Calculated properties

Q: What does DFT (r2SCAN) give for thallium perrhenate (P-4)?
A: The unit-cell volume is 341.6 Å³ and the number of atoms in the cell is 18.

Q: What does DFT-PBEsol give for B2 MnHg (remark: not the ground state)?
A: The volume of the unit cell is 34.25 Å³ and the number of formula units Z is 1.

Q: What does r²SCAN+D3(BJ) give for VSb3Se8 (R-3m)?
A: The unit cell volume (hexagonal axes) is 921.3 Å³ and the number of formula units Z is 3.

Task: estimate the r²SCAN+rVV10 result for Pb2SnTiO6 (P4/mmm).
Answer: unit-cell volume 127.1 Å³ and number of formula units Z 1

Task: estimate the DFT (r2SCAN) result for NiB4 (R-3m).
Answer: unit cell volume (hexagonal axes) 109.1 Å³ and number of formula units Z 3

Task: estimate the r²SCAN0 result for LuInF6 (Fm-3m).
Answer: unit cell volume 585.9 Å³, number of atoms in the cell 32 and volume per atom 18.31 Å³

Task: estimate the DFT (LDA) result for Zn3GeO4 (R3m).
Answer: unit cell volume (hexagonal axes, Z = 3) 285.5 Å³

Task: estimate the MACE-MPA-0 (machine-learned potential) result for ordered VTa0.5Nb0.5O4 (Pmm2).
Answer: cell volume V (12 atoms) 226.4 Å³

Q: What does DFT (r2SCAN) give for LaRh3O6 (C2/m)?
A: The unit-cell volume is 267.2 Å³, the number of formula units Z is 2 and the volume per atom is 13.36 Å³.

Task: estimate the DFT-PBEsol result for rocksalt zinc telluride.
Answer: unit cell volume (8 atoms) 179.5 Å³

Q: What does PET-OMat-S (machine-learned potential) give for Mg2AsI (P3m1)?
A: The unit cell volume (4 atoms) is 109.1 Å³.

Q: What does DFT (r2SCAN) give for NbNi2Ir (Pmmn)?
A: The unit-cell volume is 104.6 Å³ and the number of atoms in the cell is 8.

Q: What does vdW-DF give for Sr2SnPbO6 (Cm)?
A: The volume of the conventional unit cell is 344.9 Å³ and the number of atoms in the cell is 20.

Q: What does r²SCAN+SOC give for Mg4Pt3 (R-3m)?
A: The conventional cell volume (hexagonal axes, 21 atoms) is 363.7 Å³.

Task: estimate the DFT-PBEsol result for LaCoGa5 (P4/mmm).
Answer: volume of the conventional unit cell 126.2 Å³ and number of formula units Z 1

Q: What does SOGGA give for Mg2Ge2PBi3 (C2)?
A: The cell volume V (16 atoms) is 477.5 Å³ and the volume per atom is 29.85 Å³.